Simulation summary

Task: estimate the DFT-r2SCAN result for monoclinic Ca2Ga3Si [Cm, no. 8].
Answer: dNN(Ga–Ga) 2.58 Å, first-neighbor distance r(Ga–Si) 2.60 Å, first-neighbor distance r(Ca–Si) 3.11 Å and first-neighbor distance r(Ca–Ga) 3.12 Å

Task: estimate the DFT-r2SCAN result for monoclinic Cu2Cl3 [Cc, no. 9].
Answer: first-neighbor distance r(Cu–Cl) 2.21 Å

Task: estimate the DFT-r2SCAN result for tetragonal Ca3BN3 [P4/mmm, no. 123].
Answer: first-neighbor distance r(B–N) 1.35 Å and first-neighbor distance r(Ca–N) 2.25 Å

Task: estimate the DFT-r2SCAN result for orthorhombic CaAgAuZn2 [Imm2, no. 44].
Answer: first-neighbor distance r(Au–Zn) 2.52 Å, first-neighbor distance r(Ag–Zn) 2.56 Å, dNN(Zn–Zn) 2.64 Å and first-neighbor distance r(Ca–Au) 3.11 Å

Q: What does r2SCAN+rVV10 give for triclinic C14H20CuN10O8 [P-1, no. 2]?
A: The first-neighbor distance r(O–H) is 0.97 Å, the first-neighbor distance r(C–H) is 1.07 Å, the first-neighbor distance r(O–N) is 1.24 Å, the first-neighbor distance r(C–N) is 1.33 Å and the first-neighbor distance r(Cu–N) is 1.98 Å.

Q: What does DFT-r2SCAN give for cubic ordered Hf0.5Zr0.5Zn2 [F-43m, no. 216]?
A: The dNN(Zn–Zn) is 2.59 Å, the first-neighbor distance r(Hf–Zn) is 3.03 Å and the first-neighbor distance r(Zr–Zn) is 3.03 Å.

Q: What does DFT-r2SCAN give for orthorhombic CeIrSb [Pnma, no. 62]?
A: The first-neighbor distance r(Ir–Sb) is 2.69 Å and the first-neighbor distance r(Ce–Ir) is 3.01 Å.

Q: What does DFT-r2SCAN give for kuramite Cu3SnS4?
A: The first-neighbor distance r(Cu–S) is 2.28 Å and the first-neighbor distance r(Sn–S) is 2.44 Å.

Q: What does r2SCAN+rVV10 give for rhombohedral NaY2PaS6 [R3, no. 146]?
A: The first-neighbor distance r(Pa–S) is 2.65 Å, the first-neighbor distance r(Y–S) is 2.69 Å and the first-neighbor distance r(Na–S) is 2.79 Å.

Task: estimate the DFT-r2SCAN result for orthorhombic YPdGe3 [Cmmm, no. 65].
Answer: first-neighbor distance r(Pd–Ge) 2.40 Å, dNN(Ge–Ge) 2.45 Å and first-neighbor distance r(Y–Ge) 3.18 Å

Q: What does DFT-r2SCAN give for Cs2KSc3F12 [R-3m]?
A: The first-neighbor distance r(Sc–F) is 1.96 Å, the first-neighbor distance r(K–F) is 2.69 Å and the first-neighbor distance r(Cs–F) is 2.94 Å.

Task: estimate the r2SCAN+rVV10 result for orthorhombic La3RuSb [Pnma, no. 62].
Answer: first-neighbor distance r(La–Ru) 2.46 Å and first-neighbor distance r(La–Sb) 3.37 Å

Task: estimate the DFT-r2SCAN result for La2Mn12P7 [P-6].
Answer: first-neighbor distance r(Mn–P) 2.32 Å and first-neighbor distance r(La–P) 3.01 Å

Q: What does DFT-r2SCAN give for rhombohedral KSr3IrO6 [R-3c, no. 167]?
A: The first-neighbor distance r(Ir–O) is 2.00 Å, the first-neighbor distance r(Sr–O) is 2.56 Å and the first-neighbor distance r(K–O) is 2.57 Å.

Q: What does DFT-r2SCAN give for hexagonal YCo6Sn6 [P6/mmm, no. 191]?
A: The first-neighbor distance r(Co–Sn) is 2.65 Å and the first-neighbor distance r(Y–Sn) is 2.91 Å.

Task: estimate the DFT-r2SCAN result for TaOsSb [F-43m].
Answer: first-neighbor distance r(Os–Sb) 2.68 Å and first-neighbor distance r(Ta–Os) 2.68 Å